DFT results

Compound, Space group, Method, Mean distance from the Si site to its 4 nearest neighbours [Å]
SrZrSi2O7, No. 5, r²SCAN, 1.634